Simulation summary

* Sc0.75Zr2.25Fe2Si3 (Cmcm), random alloy: r²SCAN atomic volume 16.0 A^3/atom
* InYLiCa (F-43m, no. 216): HSE atomic volume 27.2 A^3/atom